DD-r2SCANH gives LiC2O2 (C2/m) a DD-r2SCANH minimum direct gap minus fundamental gap of 0.61 eV.

DD-r2SCANH with spin-orbit coupling predicts that Pb2TlBr5 (I4/mcm) has a DD-r2SCANH minimum direct gap minus fundamental gap of 0.14 eV.